Calculations on B1 lead(II) sulfide with rev-vdW-DF2 yield a conventional cell volume (Z = 4) of 219.1 Å³.

With r2SCAN+rVV10, we obtain for stannite Cu2ZnGeS4 (I-42m) a conventional cell volume (16 atoms) of 293.1 Å³ and a volume per atom of 18.32 Å³.

Calculations on MnAuIn4 (I422, no. 97) with PET-OMat-S (machine-learned potential) yield a conventional cell volume of 259.1 Å³ and a number of atoms in the cell of 12.

With DFT (r2SCAN), we obtain for GeSnO4 (Cmmm, no. 65) a conventional cell volume of 128.6 Å³ and a number of formula units Z of 2.

With DFT (r2SCAN), we obtain for Sc2Pt2Sn (P4/mbm, no. 127) a conventional cell volume of 189.9 Å³ and a number of atoms in the cell of 10.

With DFT (r2SCAN), we obtain for Sc4As3S (Pm-3m, no. 221) a conventional cell volume (8 atoms) of 158.6 Å³ and a volume per atom of 19.82 Å³.

With DFT (r2SCAN), we obtain for Ba3As (R-3m, no. 166) a conventional cell volume (hexagonal axes, Z = 3) of 703.3 Å³.

Calculations on BiNbSe4 (P-6m2, no. 187) with PBE+D3(BJ) yield a conventional cell volume (Z = 1) of 144.1 Å³.

With MACE-MPA-0 (machine-learned potential), we obtain for Nb3As3IBr2 (Cm) a conventional cell volume of 490.3 Å³ and a number of formula units Z of 2.

With DFT (r2SCAN), we obtain for MgNiCuZn (F-43m) a conventional cell volume of 207.5 Å³, a number of formula units Z of 4 and a volume per atom of 12.97 Å³.

With HSEsol, we obtain for Ac4Be3O9 (Amm2) a conventional cell volume of 489.0 Å³ and a number of formula units Z of 2.

With HSE03, we obtain for La2SiGe (P2_1/m, no. 11) a conventional cell volume of 210.6 Å³ and a number of formula units Z of 2.